Computed values

tetragonal La2 Ni1 Pd3 Sn4 (P-4m2), Mössbauer signal from 119Sn nuclei by r²SCAN -> average isomer shift relative to CaSnO3 or SnO2 1.74 mm/s
tetragonal In1 Mg1 Zr2 (P4/mmm), cell parameters taken from Zr2InAl by r²SCAN -> phonon-induced electrical resistivity parallel to the basal plane at 300 K 24.61 μΩ·cm, phonon-limited resistivity along the c axis at 300 K 72.18 μΩ·cm, λ_e-ph 0.500, average distance an electron travels between collisions at 300 K 4.849 nm